| Crystal | Symmetry | Method | Remark | Result |
|---|---|---|---|---|
| Mg2Ni8ZnAu | P-4m2 | PET-OMat-S (machine-learned potential) | - | volume of the unit cell (Z = 1) 153.7 Å³; volume per atom 12.81 Å³ |
| Rb2MgNpS4 | P2/m | r2SCAN+rVV10 | - | volume of the unit cell 206.9 Å³; number of formula units Z 1 |
| InAl3As2N2 | C2 | DFT-PBEsol | - | volume of the unit cell 265.6 Å³; number of atoms in the cell 16 |
| Mg3ZnSe2Te2 | Amm2 | PET-OMAD-S (machine-learned potential) | - | volume of the unit cell (16 atoms) 454.9 Å³; volume per atom 28.43 Å³ |
| K2PbCuCl6 | Fm-3m | DFT-r2SCAN | - | volume of the unit cell 1100 Å³; number of atoms in the cell 40 |
| Ta3Pd | Pm-3n | DFT-PBEsol | - | volume of the unit cell 135.3 Å³; number of formula units Z 2; volume per atom 16.92 Å³ |
| Co4Sn5 | C2/m | DFT-r2SCAN | - | volume of the unit cell 1267 Å³; number of formula units Z 8 |
| Zr3WOs3Si2 | P-62m | DFT-r2SCAN | - | volume of the unit cell (Z = 1) 150.5 Å³; volume per atom 16.72 Å³ |
| Hg4MgZnSeTe5 | Cm | DFT-r2SCAN | - | volume of the unit cell 787.5 Å³; number of formula units Z 2; volume per atom 32.81 Å³ |
| CrRu2 | Pnma | DFT-r2SCAN | - | volume of the unit cell 156.2 Å³; number of formula units Z 4 |
| Yb2Ni12As7 | P-6 | DFT-r2SCAN | - | volume of the unit cell (21 atoms) 283.3 Å³ |
| BaZrO3 | I4/mcm | rigid-ion Morse (force field) | doubtful | volume of the unit cell 295.6 Å³; number of formula units Z 4 |
| Mo3Au5 | Cmmm | DFT-PBEsol | - | volume of the unit cell 261.2 Å³; number of atoms in the cell 16; volume per atom 16.33 Å³ |
| Y2Mn2O5 | Cm | r2SCAN+U | - | volume of the unit cell 255.6 Å³; number of atoms in the cell 18 |
| Nb5Mn4Ru | P4/mmm | DFT-PBEsol | - | volume of the unit cell (Z = 1) 141.9 Å³ |
| SrTaO3 | Imma | DFT (LDA) | - | volume of the unit cell 251.1 Å³; number of formula units Z 4; volume per atom 12.55 Å³ |
| YScPt2 | P4/mmm | SCAN+rVV10 | - | volume of the unit cell 75.39 Å³; number of formula units Z 1 |
| Pb3Hg3Se2Te4 | P3m1 | PET-MAD-S 1.6 (machine-learned potential) | - | volume of the unit cell (Z = 1) 466.9 Å³ |
| GeZrO4 | Cmmm | DFT-PBEsol | - | volume of the unit cell (12 atoms) 133.6 Å³; volume per atom 11.13 Å³ |
| RhPd | I41/amd | PET-OMat-S (machine-learned potential) | - | volume of the unit cell 116.9 Å³; number of atoms in the cell 8 |
| Hf2IrGe | Cmc21 | DFT-r2SCAN | - | volume of the unit cell (32 atoms) 589.8 Å³; volume per atom 18.43 Å³ |
| Li12Zr4Nb4Te7SeO48 | P1 | r2SCANh | - | volume of the unit cell (76 atoms) 821.6 Å³ |
| Sr2Mg2AgAu3Zn2 | C2 | DFT-r2SCAN | - | volume of the unit cell 447.7 Å³; number of formula units Z 2 |
| TiSn2SiO8 | P3m1 | PBE+U | - | volume of the unit cell 307.9 Å³; number of atoms in the cell 12; volume per atom 25.66 Å³ |
| TiCu | Pmma | DFT-PBEsol | - | volume of the unit cell 54.67 Å³; number of atoms in the cell 4 |
| Sr2Eu2As2O | I4/mmm | r2SCAN+rVV10 | - | volume of the unit cell (14 atoms) 365.1 Å³ |
| BeGe2P2 | I41/amd | r2SCAN+rVV10 | - | volume of the unit cell (20 atoms) 368.0 Å³ |
| anhydrite (CaSO4) | Cmcm | DFT-PBEsol | - | volume of the unit cell (Z = 4) 303.3 Å³ |
| Sr6Te4SSe | C2/m | DFT-HSE06 | - | volume of the unit cell 832.6 Å³; number of atoms in the cell 24 |
| Cd2SSe | P-4m2 | SevenNet-0 (machine-learned potential) | - | volume of the unit cell 112.3 Å³; number of formula units Z 1 |
| Ba5Pd3 | C2/m | DFT-r2SCAN | - | volume of the unit cell (Z = 4) 1179 Å³; volume per atom 36.84 Å³ |
| Bi2W2O9 | Pbcn | DFT-r2SCAN | - | volume of the unit cell (52 atoms) 707.2 Å³ |